Formula, Symmetry, Functional, Electron Frohlich coupling, Electron polaron binding [meV], Electron polaron mass [m_e], Hole Frohlich coupling, Hole polaron binding [meV], Hole polaron mass [m_e]
cubic CsSnBr3, Pm-3m, r2SCAN+rVV10 and r2SCAN, 1.70, 34, 0.39, 0.714, 14, 0.049